First-principles data

Crystal	Space group	Functional	Remark	Result
BaTa2Se4	Cmm2	r2SCAN+rVV10	-	volume of the conventional unit cell (Z = 4) 693.3 Å³
Li4CuNBr2	Immm	r²SCAN	-	unit cell volume 275.4 Å³; number of atoms in the cell 16; volume per atom 17.21 Å³
NbNi2Fe	P4/mmm	SevenNet-0 (machine-learned potential)	-	volume of the unit cell (4 atoms) 53.11 Å³
TaFeIr2	I-4m2	PET-OMat-S (machine-learned potential)	not the ground state	unit cell volume (Z = 2) 116.0 Å³
Sr2TaO4	I4/mmm	MACE-MPA-0 (machine-learned potential)	-	conventional cell volume (Z = 2) 207.2 Å³
CuScSe2	P3m1	HSEsol	-	volume of the conventional unit cell 81.94 Å³; number of atoms in the cell 4; volume per atom 20.49 Å³
AlAg	P4/mmm	GGA-PBE	-	conventional cell volume (Z = 1) 33.98 Å³
PbSnTe2	R-3m	LDA	-	cell volume (hexagonal axes) 381.7 Å³; number of formula units Z 3
YMn3In9	C2/m	r²SCAN	doubtful	unit-cell volume 580.6 Å³; number of formula units Z 2; volume per atom 22.33 Å³
MgRh3Ge2	Pnma	r²SCAN	-	cell volume 359.8 Å³; number of atoms in the cell 24; volume per atom 14.99 Å³
NbRh3	Pm-3m	HSE06+D3	-	cell volume V (4 atoms) 54.80 Å³
Ba2MgFeO6	Fm-3m	r²SCAN	-	unit cell volume 504.4 Å³; number of formula units Z 4; volume per atom 12.61 Å³